RbPb2Co2F11 (No. 44) by r2SCAN+U -> mean Bader basin volume (Rb) 27.6 Å³, mean Bader basin volume (Pb) 20.0 Å³, mean Bader basin volume (Co) 7.1 Å³, mean Bader basin volume (F) 14.4 Å³
AgPS2 (No. 148) by r2SCAN shifted to the HSE06 gap -> refractive index at long wavelengths 2.62, electronic permittivity 6.89, refractive index at 589 nm 2.83, birefringence at long wavelengths 0.347, birefringence at 589 nm 0.428, Abbe number 9.2
Mg2GaPN4 (Pmn21), at 600 K by r2SCAN meta-GGA -> lattice thermal conductivity (a) 20 W/(m K), lattice thermal conductivity (b) 14 W/(m K), lattice thermal conductivity (c) 21 W/(m K)
hexagonal LaCu2 (10-10) on top of tetragonal Mo2N (100) by r2SCAN+rVV10 -> work of separation 3.50 J/m², shortest distance across 1.92 Å, contact potential 0.07 eV
CuSnF6 (No. 2) by r2SCAN meta-GGA -> mean phonon frequency (Cu) 212 cm-1, mean phonon frequency (Sn) 217 cm-1, mean phonon frequency (F) 302 cm-1
CsNiPaTe3 (No. 11) by r2SCAN+rVV10 -> electrons per atom (filled shells, Cs 5p) 6.0, band centre from the Fermi level (filled shells, Cs 5p) -9.70 eV, electrons per atom (filled shells, Ni 3d) 8.9, band centre from the Fermi level (filled shells, Ni 3d) -1.73 eV, electrons per atom (filled shells, Pa 6d) 3.1, electrons per atom (filled shells, Pa 5f) 1.7
RbCeZn2Cl8 (R-3) by r2SCAN+U -> energy above hull 43 meV/atom, density 3.10 g/cm³
monolayer ZrS3 on RhTe2 by r2SCAN+rVV10 -> unrelaxed work of separation 0.283 J/m², spacing 3.439 Å, work function of the contact 5.193 eV, change of vacuum level on adding the sheet -0.035 eV
C6H5NO4S (No. 14) by r2SCAN with spin–orbit coupling -> valence spin splitting 0.00 meV, valence spin splitting coefficient α 0.00 eV Å, conduction spin splitting 0.00 meV, conduction spin splitting coefficient α 0.00 eV Å
CsYbCoO3 (No. 63) by r2SCAN+U -> sizes of spin moments (with spin-orbit coupling, Yb) 0.81 μB, sizes of spin moments (with spin-orbit coupling, Co) 2.39 μB
BaSr2V3O9 (P-3m1) by r2SCAN meta-GGA (remark: doubtful: the cells may be in different spin or electronic states, so their differences needn't come from the stated change) -> density of states within about 0.4 eV of the Fermi level 0.359 states/eV per atom
quadruple perovskite LaMn3Cr4O12, (110) facet, 2 O termination above O, from the bulk band edges by r2SCAN+U -> surface electron affinity 3.97 eV